SrCuSeF in P4/nmm, no. 129, N atom occupying a Se lattice site (N_{Se}), growth conditions most conducive to defect formation / r2SCAN with HSE06 band edges / formation energy (EF = Eg/2): 3.72 eV